Calculated properties

r²SCAN+U run on MnGaIrO₆ (C2/c, no. 15) finished: avg. spin mag. moment per Mn integration sphere = 3.30 Bohr magnetons, avg. spin mag. moment per Ir integration sphere = 0.90 Bohr magnetons